DFT results

Tb2Co3Ge5 (Ibam) was studied in r2SCAN, where its cell volume equals 644.4 Å³, its number of atoms in the cell equals 40 and its volume per atom equals 16.11 Å³.